compound & space group & system & method & remark & result & experiment \\
\hline
TiAu2 & I4/mmm & - & r2SCAN & - & lattice constant a 3.433 Å; c lattice constant 8.586 Å; mass per unit volume 14.50 g/cm³; average distance from each atom to its closest neighbor 2.808 Å; shortest bond length from Au to its first coordination sphere 2.808 Å; first-shell Au bond distance (max.) 2.882 Å & a = 3.419, c = 8.514 Å (C11b) \\
Si₂N₂O & Cmc2₁ & migration of the nickel interstitial, orthorhombic, 1+ charge state, unpaired electrons: 1 & HSE06 & - & E_mig along [0 0 1] 0.15 eV & - \\
Sc₈CP₃S₄ & R3̄m & - & r2SCAN & - & n(S 3p) per atom summed over filled states 4.8; occupied S 3p band center relative to the Fermi level -4.97 eV & - \\
Cs₃OBr & P6₃/mmc & - & r2SCAN with spin–orbit coupling & - & spin splitting of the valence band 0.00 meV; valence-band spin-splitting strength αv 0.00 eV Å; CB spin splitting 0.00 meV; conduction band spin splitting parameter αc 0.00 eV Å & - \\
AgGaSnSiP₄ & I4̄ & - & r2SCAN & - & total magnetic moment per atom 0.00 μB per atom & - \\
Cu₂InGaSe₄ & I4̄ & - & HSE06 & - & enthalpy of formation -0.61 eV/atom & - \\
Tb4N2Se3 & C2/m & at 300 K & r2SCAN & - & κL 5.0 W m⁻¹ K⁻¹; isotopically pure lattice thermal conductivity 5.0 W m⁻¹ K⁻¹; lattice thermal conductivity at a crystallite size of 100 nm 3.3 W m⁻¹ K⁻¹; lattice contribution to the thermal diffusivity 3.1 mm²/s; isochoric volumetric heat capacity 1.60 MJ/(m³ K); mode-heat-capacity-weighted average anharmonic linewidth as a percentage of frequency 0.90 & - \\
Na₂ZnO₂ & P2₁/c & - & r2SCAN & - & largest phonon frequency in the Brillouin zone 607 cm-1; ⟨ωph⟩ 264 cm-1; Debye temperature from the mean phonon frequency 506 K; largest gap in the phonon spectrum 0 cm-1; zero-point vibrational energy 49.0 meV atom⁻¹; mass-specific isochoric heat capacity at 298 K 0.746 J g⁻¹ K⁻¹ & - \\
defect chalcopyrite ZnGa₂Te₄ & - & - & r2SCAN & - & lowest zone-center optical phonon frequency (negative if imaginary) 61.59 cm-1; directionally averaged lattice thermal conductivity κL at 300 K 5.617 W m⁻¹ K⁻¹; lattice thermal conductivity perpendicular to the c axis at 300 K 5.268 W m⁻¹ K⁻¹; lattice thermal conductivity parallel to c (300 K) 6.316 W m⁻¹ K⁻¹; isotropic average of the lattice thermal conductivity tensor at 300 K in the absence of isotopic disorder 5.761 W m⁻¹ K⁻¹ & - \\
AsTeSe2 & P1 & - & r2SCAN+rVV10 and r2SCAN & signs depend on the cell's orientation & piezoelectric polarisation per unit strain, e11 -0.18 C/m2; piezoelectric polarisation per unit strain, e12 -0.04 C/m2; piezoelectric polarisation per unit strain, e13 -0.05 C/m2; piezoelectric polarisation per unit strain, e14 -0.07 C/m2; piezoelectric polarisation per unit strain, e15 -0.07 C/m2; piezoelectric polarisation per unit strain, e16 0.02 C/m2 & - \\
La₈Sb₅Te & I4̄ & - & r2SCAN+rVV10 & - & net spin moment μS from a spin-orbit calculation 1.10 μB per formula unit & - \\
Cs₃AsS₄ & Pnma & holmium-for-cesium substitution, Wyckoff position 8d at (0.04, 0.54, 0.3) & r2SCAN+rVV10 with HSE06 band edges & further charges may be stable & zero-phonon transition energy for hole capture by the q = +1 defect 1.74 eV; Franck-Condon shift dFC for capture of a hole by a center of charge +1 1.01 eV; mean phonon energy ħω for hole capture at q = +1 27 meV; lower limit on the Huang–Rhys factor for hole capture by a center of charge +1 37.2; classical hole capture barrier (q = +1) 0.13 eV; Eem (radiative h⁺ capture, initial charge +1) 0.73 eV & - \\
Al2O3 & Pbcn & - & PBEsol & - & hole conductivity effective mass (directional harmonic mean) 1.074 m0 & - \\
Sr₅Bi₃O & I4/mcm & - & r2SCAN+rVV10 & - & bulk modulus K 35 GPa & - \\
BAs(111)B covered by bcc W(110), fit 2 & - & - & r2SCAN+rVV10 with HSE06 band edges & this method failed a lab check: a barrier's change between two metals on one substrate & electron injection barrier 1.41 eV; hole injection barrier 0.348 eV & - \\
orthorhombic SiAs₂ & - & - & a fit to the RPA's screening (on r2SCAN's bands) & - & screening parameter μ 1.20 Å⁻¹ & - \\